Calculated properties

NaTl2AlBr6 (P-3m1) | r2SCAN+rVV10 shifted to the HSE06 gap | optical absorption edge at 1 μm⁻¹ (direct transitions only): 4.83 eV | calculated optical absorption onset relative to E_g: 0.48 eV | optical absorption edge at 10 μm⁻¹ (direct transitions only): 5.09 eV | α at 589 nm (direct transitions only): 0.00 per μm | η_max of an ideal 0.5 μm thick solar cell (direct transitions only): 0.0 %
Mn8Co13As8 (I-4m2), elements: metals | r²SCAN | minimum swap energy ΔE_swap over pairs of unlike atoms: 0.81 eV
Ca4Pd4Sn3 (C2/c) | r²SCAN | ρλ product along the least favorable axis: 39.6 ×10⁻¹⁶ Ω m²
Ti3Mo2 (R-3m) | SevenNet-0 (machine-learned potential) | lowest q = 0 optical phonon frequency ν_opt (minus sign if imaginary): 81.72 cm^-1
(010)-oriented GaAl4P2Sb3 surface (Cm), 6.2 Å film | r²SCAN | surface EA: 4.90 eV
C4H14O6P2Sn (P2_1/c) | r2SCAN+rVV10 | vibrational Helmholtz free energy at 50 K: 201 meV per atom | vibrational Helmholtz free energy at 100 K: 199 meV per atom | vibrational Helmholtz free energy at 200 K: 192 meV per atom | vibrational Helmholtz free energy at 298 K: 180 meV per atom | vibrational Helmholtz free energy at 600 K: 123 meV per atom | vibrational Helmholtz free energy at 1000 K: 9 meV per atom
AgPtIrO6 (P-31c) | r²SCAN | vibrational Helmholtz free energy at 50 K: 66 meV per atom | vibrational Helmholtz free energy at 100 K: 64 meV per atom | vibrational Helmholtz free energy at 200 K: 54 meV per atom | vibrational Helmholtz free energy at 298 K: 37 meV per atom | vibrational Helmholtz free energy at 600 K: -52 meV per atom | vibrational Helmholtz free energy at 1000 K: -225 meV per atom
Hf2ON2 (P1) | r²SCAN | ΔE_f: -2.47 eV per atom